compound & symmetry & theory & magnetization M [μB/atom] \\
\hline
CrRhPt & C2/m & r²SCAN & 0.00 \\
Ti$_2$SiC & P6$_3$/mmc, hexagonal & r²SCAN & 0.00 \\
FeNiSn$_4$ & P4/mcc, tetragonal & r²SCAN & 0.35 \\
LiPd$_2$Be$_{15}$ & R-3m, rhombohedral & r²SCAN & 0.00 \\